Task: estimate the r2SCAN meta-GGA result for orthorhombic Ga$_{3}$PtSr$_{2}$ (space group Fmmm, No. 69).
Answer: reflectance (450 nm) 51 %, reflectance (550 nm) 65 %, reflectance (633 nm) 64 % and reflectance (650 nm) 63 %

Q: What does DFT (PBEsol) give for trigonal Ga$_{4}$NP$_{2}$Sb (space group P3m1, No. 156) (+1% axial strain in the [1$\bar{1}$00] direction)?
A: The density of states within about 0.2 eV of the Fermi level is 0.136 states/eV per atom, the energy relative to the unstrained cell is 0.308 meV/atom and the uniaxial stress, positive in tension is 0.648 GPa.

Task: estimate the LAK result for trigonal Bi$_{2}$Cu$_{2}$Zr (space group P$\bar{3}$m1, No. 164).
Answer: density of states within about 0.2 eV of the Fermi level 0.363 states/eV per atom

Task: estimate the r2SCAN meta-GGA result for monoclinic Mo$_{2}$Sb$_{3}$ (space group C2/m, No. 12).
Answer: nearest neighbours (Mo–Sb) 2.69 Å

Task: estimate the r2SCAN+rVV10 result for amorphous ZrO$_{2}$-TiO$_{2}$-HfO$_{2}$-Al$_{2}$O$_{3}$ (molar ratio 35.5:32.3:24.7:7.5) (remark: a learned potential made the glass).
Answer: Cahill-Pohl minimum thermal conductivity at 300 K 1.1 W/(m K), Cahill-Pohl minimum thermal conductivity at high temperature 1.2 W/(m K), longitudinal speed of sound 5.70 km/s and transverse speed of sound 3.01 km/s

Task: estimate the r2SCAN shifted to the HSE06 gap result for LiAgMgF4 (space group Imma).
Answer: refractive index at 589 nm (along a) 1.51, refractive index at 589 nm (along b) 1.49 and refractive index at 589 nm (along c) 1.50

Q: What does r2SCAN meta-GGA give for tetragonal CoMnRh$_{2}$ (space group P4/mmm, No. 123)?
A: The resistivity times mean free path along worst axis is 10.5 ×10⁻¹⁶ Ω m² and the spin polarisation of current is 28 %.

Q: What does r2SCAN meta-GGA give for orthorhombic B$_{4}$Ba$_{3}$H$_{12}$O$_{3}$ (space group Cmc2$_{1}$, No. 36)?
A: The volume is 13 Å³/atom.

Task: estimate the r2SCAN+U result for triclinic AsCu$_{2}$FeO$_{6}$ (space group P1, No. 1).
Answer: energy above hull 99 meV/atom and density 5.97 g/cm³

Task: estimate the r2SCAN+rVV10 shifted to the HSE06 gap result for tetragonal AlAu$_{2}$GaSe$_{4}$ (space group I$\bar{4}$, No. 82).
Answer: refractive index at long wavelengths 3.03, electronic permittivity 9.18, refractive index at 589 nm 3.21, birefringence at long wavelengths 0.005, birefringence at 589 nm 0.172 and onset of direct absorption at 1 per μm 0.77 eV

Q: What does r2SCAN shifted to the HSE06 gap give for orthorhombic Ir$_{2}$NbSb$_{2}$Y (space group Pmn2$_{1}$, No. 31)?
A: The calculated onset above band gap is 0.81 eV, the onset of direct absorption at 10 per μm is 2.22 eV, the direct absorption at 589 nm is 3.7 per μm and the efficiency of an ideal solar cell 0.5 μm thick by direct absorption is 12.4 %.

Q: What does r2SCAN meta-GGA give for cubic CdCuLuPd (space group F$\bar{4}$3m, No. 216)?
A: The formation energy is -0.5 eV/atom.

Q: What does HSE06 hybrid DFT give for triclinic Cs$_{4}$IrOS$_{3}$ (space group P1, No. 1) (remark: not the ground state; doubtful: it includes the strain energy of another functional's geometry)?
A: The energy of mixing from Cs4IrO4 and Cs4IrS4 in the C2/m structure is 14.43 meV/atom.

Q: What does HSE06 with r2SCAN's spin-orbit shift give for ZrNI on In2Se3-oct (remark: unreliable, as it has next to no gap)?
A: The calculated lower sheet's gap is 1.504 eV and the calculated upper sheet's gap is 1.168 eV.

Q: What does r2SCAN meta-GGA give for tetragonal Al$_{14}$Ti (space group P4$_{2}$/mnm, No. 136)?
A: The formation energy is 0.0 eV/atom.

Q: What does r2SCAN+rVV10 give for orthorhombic CoSe (space group Pmmn, No. 59)?
A: The field gradient Vzz (Co) is -3.25 ×10²¹ V/m², the field gradient's asymmetry (Co) is 0.24, the quadrupole coupling size (Co) is 33.0 MHz, the highest NQR line (Co) is 7.02 MHz, the field gradient Vzz (Se) is -4.71 ×10²¹ V/m² and the field gradient's asymmetry (Se) is 0.67.

Task: estimate the PBEsol, with the gap widened to HSE06's result for AlS (space group P63/mmc).
Answer: electronic permittivity with the gap widened to HSE06's 5.4 and static permittivity with the gap widened to HSE06's 7.2

Q: What does r2SCAN+U give for rhombohedral Mg$_{3}$Ni$_{5}$O$_{8}$ (space group R$\bar{3}$m, No. 166)?
A: The highest phonon frequency is 633 cm-1, the highest longitudinal phonon frequency at gamma is 624 cm-1, the mean phonon frequency is 352 cm-1, the Debye temperature of the mean phonon frequency is 675 K, the widest phonon gap is 0 cm-1 and the zero point energy is 65.4 meV/atom.

Task: estimate the HSE03 result for tetragonal EuFSbZn (space group P4/nmm, No. 129).
Answer: largest spin moment on one atom 6.716 μB

Q: What does r2SCAN+U give for double perovskite Ba$_{2}$NiO$_{6}$W?
A: The elastic constant (C11) is 221 GPa, the elastic constant (C12) is 106 GPa and the elastic constant (C44) is 93.0 GPa.

Task: estimate the r2SCAN meta-GGA result for rhombohedral Nb$_{6}$Ni$_{6}$Ta (space group R$\bar{3}$m, No. 166).
Answer: magnetic moment 0.1 μB/atom

Q: What does r2SCAN meta-GGA give for orthorhombic Ga$_{2}$Ir$_{2}$Sr (space group Fddd, No. 70)?
A: The interband ε2 (0.5 eV) is 58, the interband ε2 (0.75 eV) is 46, the interband ε2 (1 eV) is 29, the interband ε2 (1.25 eV) is 23, the interband ε2 (1.5 eV) is 19 and the interband ε2 (2 eV) is 14.

Q: What does r2SCAN meta-GGA give for tetragonal Al$_{3}$Ni$_{4}$V (space group P4/mmm, No. 123) (remark: The state that began with all its spins parallel has lost its moments, and lies 3.5 meV per spin above this order in r2SCAN, which is far less than parallel spins do in the model. So its spins don't follow the model, and none of these values can be relied on)?
A: The Neel temperature is 79 K, the mean field temperature is 100 K, the Curie Weiss temperature is -97 K and the magnon bandwidth is 85 meV.

Q: What does r2SCAN meta-GGA give for cubic Al$_{6}$O$_{12}$Sr$_{4}$Te (space group I$\bar{4}$3m, No. 217)?
A: The volume is 18 Å³/atom.

Task: estimate the r2SCAN meta-GGA result for trigonal Cd$_{3}$MgSe$_{6}$Zn$_{2}$ (space group P3m1, No. 156) ((11$\bar{2}$0) plane strained biaxially by +2.4%, remaining dimensions unchanged).
Answer: lowest optical phonon at the zone centre (negative if imaginary) 24.72 cm⁻¹

Task: estimate the r2SCAN meta-GGA result for orthorhombic AgBaGa$_{2}$Ge (space group Imm2, No. 44).
Answer: electrons per atom (filled shells, Ba 5p) 5.9, band centre from the Fermi level (filled shells, Ba 5p) -13.54 eV, electrons per atom (filled shells, Ag 4d) 9.8, band centre from the Fermi level (filled shells, Ag 4d) -5.04 eV, electrons per atom (filled shells, Ga 4s) 1.2 and band centre from the Fermi level (filled shells, Ga 4s) -6.35 eV

Q: What does r2SCAN+rVV10 give for triclinic C$_{2}$H$_{14}$Cl$_{2}$CuN$_{10}$O$_{14}$ (space group P$\bar{1}$, No. 2)?
A: The energy above hull is 492 meV/atom, the cohesive energy is 3.64 eV/atom and the density is 2.21 g/cm³.

Q: What does r2SCAN meta-GGA give for monoclinic PdSr$_{2}$Zn$_{2}$ (space group C2/m, No. 12)?
A: The bulk modulus is 37 GPa.

Task: estimate the r2SCAN+rVV10 result for monoclinic CsFNpSe$_{2}$ (space group P2$_{1}$/m, No. 11).
Answer: electron mass (along b) 5.1 m_e

Task: estimate the r2SCAN+D3(BJ) result for a neutral vacant gallium site (Va$_{\mathrm{Ga}}$) (site 5 of 8) in monoclinic Ga$_{8}$S$_{2}$Se$_{3}$Te$_{3}$ (space group Cm, No. 8) (periodic cell with 32 atoms).
Answer: calculated widest gap near the Fermi level 0.825 eV and calculated gap between filled and empty levels 0.000 eV

Q: What does r2SCAN meta-GGA give for monoclinic Rb$_{2}$Mg(SO$_{4}$)$_{2}$·6H$_{2}$O (space group P2$_{1}$/c, No. 14)?
A: The electrons per atom (filled shells, O 2p) is 5.0 and the band centre from the valence band top (filled shells, O 2p) is -2.88 eV.

Task: estimate the r2SCAN meta-GGA result for hexagonal FLaO$_{3}$Si (space group P$\bar{6}$2c, No. 190) (remark: signs depend on the cell's orientation).
Answer: ions' part of the Pockels coefficient (r11) -1.39 pm/V